Simulation summary

formula & space group & functional & result \\
\hline
AgCa$_2$O$_6$W & P1 & HSE06 & maximum magnitude of the atomic-sphere moment μ(Ag) 0.47 μ_B; maximum magnitude of the atomic-sphere moment μ(O) 0.18 μ_B \\
Cr3(P2O7)2 & P21/c & HSE06 & maximum magnitude of the atomic-sphere moment μ(Cr) 2.81 μ_B \\
CrF$_6$Zn & R$\bar{3}$ & HSE06 & maximum magnitude of the atomic-sphere moment μ(Cr) 1.64 μ_B \\
F$_5$Fe$_4$O$_3$ & Cmcm & HSE06 & maximum magnitude of the atomic-sphere moment μ(Fe) 3.97 μ_B; maximum magnitude of the atomic-sphere moment μ(O) 0.19 μ_B \\
F$_6$InTiZn & C2/c & HSE06 & maximum magnitude of the atomic-sphere moment μ(Ti) 0.73 μ_B \\
Fe2O(SO4)2·7H2O & P-1 & HSE06 & maximum magnitude of the atomic-sphere moment μ(Fe) 3.98 μ_B; maximum magnitude of the atomic-sphere moment μ(O) 0.13 μ_B \\
Cl$_8$CsFe$_2$Y & P$\bar{1}$ & HSE06 & maximum magnitude of the atomic-sphere moment μ(Fe) 3.46 μ_B \\
O$_6$Si$_2$V & C2/c & HSE06 & maximum magnitude of the atomic-sphere moment μ(V) 0.77 μ_B \\
C$_{10}$H$_{18}$Cl$_4$CuN$_4$ & P$\bar{1}$ & HSE06 & maximum magnitude of the atomic-sphere moment μ(Cu) 0.67 μ_B \\
CCa$_2$Co$_2$Ge & Immm & HSE06 & maximum magnitude of the atomic-sphere moment μ(Co) 1.32 μ_B \\
Cr$_4$F$_{24}$NbZr$_3$ & Pm & HSE06 & maximum magnitude of the atomic-sphere moment μ(Cr) 3.17 μ_B; maximum magnitude of the atomic-sphere moment μ(Nb) 0.48 μ_B \\
I$_6$MnNa$_2$Sr & R3 & HSE06 & maximum magnitude of the atomic-sphere moment μ(Mn) 4.65 μ_B \\
F$_8$PRb$_2$ & C2/m & HSE06 & maximum magnitude of the atomic-sphere moment μ(F) 0.48 μ_B \\
As$_3$MnO$_9$ & C222$_1$ & HSE06 & maximum magnitude of the atomic-sphere moment μ(Mn) 3.42 μ_B \\
lithiophorite (Al$_2$H$_6$LiMn$_3$O$_{12}$) & - & HSE06 & maximum magnitude of the atomic-sphere moment μ(Mn) 3.37 μ_B \\
As$_2$CaMnO$_7$ & P2$_1$/c & HSE06 & maximum magnitude of the atomic-sphere moment μ(Mn) 4.15 μ_B \\